Simulation summary

When Ni6RhPt [P4/mmm, tetragonal] is calculated with DFT-r2SCAN, the ωp is 6.15 eV, the square root of the mean-square Fermi velocity is 3.81 ×10⁵ m/s, the resistivity–mean free path product (ρλ) is 6.57 ×10⁻¹⁶ Ω m², the minimum plasma energy ħω_p is 6.09 eV, the largest principal value of ωp is 6.18 eV and the resistivity–mean free path product along the best axis is 6.36 ×10⁻¹⁶ Ω m².

We ran DFT-r2SCAN on Cs2Pb(NO3)2Cl2 [I41/amd, tetragonal] and found that its conduction-band Fröhlich electron–phonon coupling constant is 16.7, its αh is 4.83, its hole-polaron binding energy Eb is 123 meV and its average energy of the polar longitudinal-optic modes is 24 meV.

When Ag3MnBr8 [C2/m] is calculated with r2SCAN+U+rVV10, the Vzz at the Mn nucleus is 3.53 ×10²¹ V/m², the (Vxx − Vyy)/Vzz at the Mn site is 0.22, the absolute value of the nuclear quadrupole coupling constant of manganese is 28.1 MHz and the Mn NQR frequency ν_NQR (highest line) is 8.36 MHz.

We ran r2SCAN+U on CrSnIrO6 [P42nm, tetragonal] and found that its phonon free energy Fph(50 K) is 76 meV atom⁻¹, its phonon free energy Fph(100 K) is 75 meV atom⁻¹, its phonon free energy Fph(200 K) is 69 meV atom⁻¹, its phonon free energy Fph(298 K) is 56 meV atom⁻¹, its phonon free energy Fph(600 K) is -18 meV atom⁻¹ and its phonon free energy Fph(1000 K) is -171 meV atom⁻¹.

We ran SOGGA on Cs2RbSbF6 [Fm-3m, cubic] and found that its frequency of the lowest Γ-point optical mode (negative values denote imaginary frequencies) is -70.26 cm^-1, its mean clamped-ion dielectric constant is 2.480, its polarization-averaged long-wavelength refractive index is 1.575 and its birefringence n∥ − n⊥ relative to the optic axis is 0.000.

When the (001) facet of wittichenite (BiCu3S3) (Cu-terminated, with S beneath) is calculated with DFT-r2SCAN, the outward shift δz of outer Cu atoms with respect to mid-slab is -1.23 angstrom.

We ran r2SCAN+U on Sr2FeWO6 [P-1, triclinic] and found that its electron band mass is 2.20 mₑ.

We ran r2SCAN+U on Li2PbMnF6 [R3] and found that its E_hull is 43 meV atom⁻¹, its density ρ is 5.48 g cm⁻³ and its E_form (SOC) is -2.849 eV/atom.

When RhAuBi2 [P-3m1] is calculated with DFT-r2SCAN, the G is 24.6 GPa, the modulus of elasticity is 68.1 GPa, the negative ratio of transverse to axial strain is 0.38, the density ρ is 12.7 g cm⁻³, the hydrostatic bulk modulus is 95.4 GPa and the AU is 0.60.

We ran r2SCAN+U on Sr4NiRh3O12 [Im-3m, cubic] and found that its net magnetization is 0.4 μB/atom.

We ran r2SCAN with HSE06's shift on a-Si0.68Ca0.32O1.68 (remark: a learned potential made the glass) and found that its calculated Tauc gap is 6.55 eV and its index of refraction at 633 nm is 1.575.

We ran DFT-r2SCAN on the (001) facet of Hf2TiO6 [P212121, orthorhombic] and found that its specific surface energy is 1.0 J/m2.

We ran DFT-PBEsol on TiW2Pt2Al3 [P4mm] and found that its E_form is -0.4 eV/atom.

We ran DFT-r2SCAN on Sr3Zn4Al2 [C2/m] and found that its 400–700 nm absorption cross section per volume of a sphere in water in the small-particle limit is 25 μm²/μm³ and its 700–1350 nm absorption cross section per volume of a sphere in water in the small-particle limit is 4.9 μm²/μm³.

When Pb4PuTe5 [I4/mmm, tetragonal] is calculated with r2SCAN+rVV10, the E_form is -0.7 eV/atom.

When Ga4GeSb2Se [I-42m, tetragonal] (at 600 K) is calculated with r2SCAN+rVV10, the median free path of the heat carriers is 42 nm, the median phonon group velocity (heat-carrying modes) is 2.1 km/s and the median relaxation time of heat-carrying phonons is 19 ps.

We ran DFT-HSE06 on CrV3P4 [Pm] (-2% biaxial strain in the (001) plane) and found that its calculated band-gap energy is 0.0 eV.

We ran r2SCAN+rVV10 on NaAg2SbCl6 [R3, rhombohedral] and found that its hole effective mass in the ab plane is 4.8 mₑ and its hole mass parallel to the c-axis is 3.1 mₑ.

We ran DFT-r2SCAN on Ba2PtAu2 [C2/m] and found that its ωp is 2.76 eV, its square root of the mean-square Fermi velocity is 4.75 ×10⁵ m/s, its resistivity–mean free path product (ρλ) is 32.3 ×10⁻¹⁶ Ω m², its minimum plasma energy ħω_p is 2.34 eV, its largest principal value of ωp is 3.34 eV and its resistivity–mean free path product along the best axis is 22.7 ×10⁻¹⁶ Ω m².

We ran DFT-r2SCAN on Cu2InGaTe4 [I-42m] (+1.5% biaxial strain in the (001) plane) and found that its frequency of the lowest Γ-point optical mode (negative values denote imaginary frequencies) is 51.85 cm^-1.

When the amorphous ZrO2/Rh3Cu interface is calculated with r2SCAN with HSE06 band edges (remark: a learned potential made the glass; doubtful), the Schottky barrier height for holes is 3.33 eV.

We ran DFT-r2SCAN on VWMo2 [Fm-3m, cubic] and found that its ωp is 7.40 eV, its square root of the mean-square Fermi velocity is 8.42 ×10⁵ m/s and its resistivity–mean free path product (ρλ) is 7.92 ×10⁻¹⁶ Ω m².

When Ba2YHfO6 [Fm-3m, cubic] is calculated with DFT-r2SCAN, the average Bader volume of Ba is 23.9 Å^3, the average Bader volume of Y is 11.8 Å^3, the average Bader volume of Hf is 9.7 Å^3 and the average Bader volume of O is 14.9 Å^3.

When the neutral Al vacancy in CaAl2O4 [P21/m, monoclinic] (site 2e at 0.84 0.25 0.89, Al-rich) is calculated with DFT-r2SCAN, the formation energy before relaxation is 13.34 eV and the ΔM_net is 3 μ_B.